Calculated properties

InYTeO6 (space group P-31c), calculated at 600 K; DFT-r2SCAN; lattice thermal conductivity 4.5 W/m·K; phonon thermal conductivity of the isotopically pure crystal 4.5 W/m·K; lattice thermal conductivity at a grain size of 100 nm 3.2 W/m·K; phonon thermal diffusivity 1.5 mm²/s; CV/V 2.90 MJ/(m³ K); heat-capacity-weighted anharmonic linewidth-to-frequency ratio in percent 2.5
ZnBa2S3 (space group Pnma), calculated at 300 K; r2SCAN+rVV10; lattice thermal conductivity 2.2 W/m·K; phonon thermal conductivity of the isotopically pure crystal 2.2 W/m·K; lattice thermal conductivity at a grain size of 100 nm 1.5 W/m·K; phonon thermal diffusivity 1.5 mm²/s; CV/V 1.48 MJ/(m³ K); heat-capacity-weighted anharmonic linewidth-to-frequency ratio in percent 2.0
BiAsSe (space group Pnma), calculated at 600 K; r2SCAN+rVV10; lattice thermal conductivity 1.2 W/m·K; phonon thermal conductivity of the isotopically pure crystal 1.2 W/m·K; lattice thermal conductivity at a grain size of 100 nm 0.98 W/m·K; phonon thermal diffusivity 0.76 mm²/s; CV/V 1.55 MJ/(m³ K); heat-capacity-weighted anharmonic linewidth-to-frequency ratio in percent 4.1
Ba2GeSb4S10 (space group P42/mbc), calculated at 300 K; r2SCAN+rVV10; lattice thermal conductivity 0.60 W/m·K; phonon thermal conductivity of the isotopically pure crystal 0.61 W/m·K; lattice thermal conductivity at a grain size of 100 nm 0.52 W/m·K; phonon thermal diffusivity 0.41 mm²/s; CV/V 1.48 MJ/(m³ K); heat-capacity-weighted anharmonic linewidth-to-frequency ratio in percent 4.7
cobaltous oxide (space group R-3m), calculated at 300 K; r2SCAN+U; lattice thermal conductivity 21 W/m·K; phonon thermal conductivity of the isotopically pure crystal 21 W/m·K; lattice thermal conductivity at a grain size of 100 nm 14 W/m·K; phonon thermal diffusivity 5.9 mm²/s; CV/V 3.58 MJ/(m³ K); heat-capacity-weighted anharmonic linewidth-to-frequency ratio in percent 2.5
MnNaRb2O4 (space group P21/m), calculated at 300 K; r2SCAN+U; lattice thermal conductivity 0.74 W/m·K; phonon thermal conductivity of the isotopically pure crystal 0.74 W/m·K; lattice thermal conductivity at a grain size of 100 nm 0.68 W/m·K; phonon thermal diffusivity 0.37 mm²/s; CV/V 1.98 MJ/(m³ K); heat-capacity-weighted anharmonic linewidth-to-frequency ratio in percent 7.8
yavapaiite-type BaGeP2O8 (space group C2/m), calculated at 600 K; DFT-r2SCAN; lattice contribution to the thermal conductivity parallel to a 1.7 W/m·K; b-direction phonon thermal conductivity kph 2.6 W/m·K; lattice thermal conductivity along [001] 1.3 W/m·K
Ca6P3N (space group R-3), calculated at 600 K; r2SCAN+rVV10; lattice contribution to the thermal conductivity parallel to a 2.1 W/m·K; b-direction phonon thermal conductivity kph 2.1 W/m·K; lattice thermal conductivity along [001] 1.9 W/m·K
zinc aluminum selenide (space group Fd-3m), calculated at 600 K; DFT-r2SCAN; lattice thermal conductivity 4.0 W/m·K; phonon thermal conductivity of the isotopically pure crystal 4.0 W/m·K; lattice thermal conductivity at a grain size of 100 nm 2.7 W/m·K; phonon thermal diffusivity 2.1 mm²/s; CV/V 1.91 MJ/(m³ K); heat-capacity-weighted anharmonic linewidth-to-frequency ratio in percent 4.3
AlInBaTe4 (space group P4/nbm), calculated at 600 K; r2SCAN+rVV10; lattice thermal conductivity 0.87 W/m·K; phonon thermal conductivity of the isotopically pure crystal 0.88 W/m·K; lattice thermal conductivity at a grain size of 100 nm 0.69 W/m·K; phonon thermal diffusivity 0.79 mm²/s; CV/V 1.11 MJ/(m³ K); heat-capacity-weighted anharmonic linewidth-to-frequency ratio in percent 3.3
Na3VO4·3H2O (space group R3), calculated at 300 K; DFT-r2SCAN; lattice thermal conductivity 1.7 W/m·K; phonon thermal conductivity of the isotopically pure crystal 1.7 W/m·K; lattice thermal conductivity at a grain size of 100 nm 1.6 W/m·K; phonon thermal diffusivity 0.64 mm²/s; CV/V 2.63 MJ/(m³ K); heat-capacity-weighted anharmonic linewidth-to-frequency ratio in percent 4.7
Cu2ThP2 (space group P-3m1), calculated at 300 K; DFT-r2SCAN; lattice thermal conductivity 9.0 W/m·K; phonon thermal conductivity of the isotopically pure crystal 9.1 W/m·K; lattice thermal conductivity at a grain size of 100 nm 6.0 W/m·K; phonon thermal diffusivity 4.2 mm²/s; CV/V 2.12 MJ/(m³ K); heat-capacity-weighted anharmonic linewidth-to-frequency ratio in percent 0.86
VBaCsS4 (space group Pnma), calculated at 300 K; r2SCAN+rVV10; lattice thermal conductivity 0.57 W/m·K; phonon thermal conductivity of the isotopically pure crystal 0.57 W/m·K; lattice thermal conductivity at a grain size of 100 nm 0.50 W/m·K; phonon thermal diffusivity 0.44 mm²/s; CV/V 1.30 MJ/(m³ K); heat-capacity-weighted anharmonic linewidth-to-frequency ratio in percent 4.0
Cu2Al2Te3Se (space group C2), at 600 K; r2SCAN+rVV10; lattice thermal conductivity 3.7 W/m·K; phonon thermal conductivity of the isotopically pure crystal 3.7 W/m·K; lattice thermal conductivity at a grain size of 100 nm 2.1 W/m·K; phonon thermal diffusivity 2.3 mm²/s; CV/V 1.59 MJ/(m³ K); heat-capacity-weighted anharmonic linewidth-to-frequency ratio in percent 4.3
A15 SnMo3 (space group Pm-3n), calculated at 600 K; DFT-r2SCAN (remark: metallic, and in good metals electrons carry most of the heat; by r2SCAN, their part is 41 W/(m K) at 300 K; the lattice part leaves out scattering by electrons, so may be too high); lattice thermal conductivity 11 W/m·K; phonon thermal conductivity of the isotopically pure crystal 12 W/m·K; lattice thermal conductivity at a grain size of 100 nm 8.1 W/m·K; phonon thermal diffusivity 4.3 mm²/s; CV/V 2.47 MJ/(m³ K); heat-capacity-weighted anharmonic linewidth-to-frequency ratio in percent 0.62
ZrCa6Se8 (space group Fm-3m), calculated at 300 K; r2SCAN+rVV10; lattice thermal conductivity 4.7 W/m·K; phonon thermal conductivity of the isotopically pure crystal 4.9 W/m·K; lattice thermal conductivity at a grain size of 100 nm 3.3 W/m·K; phonon thermal diffusivity 3.2 mm²/s; CV/V 1.47 MJ/(m³ K); heat-capacity-weighted anharmonic linewidth-to-frequency ratio in percent 1.1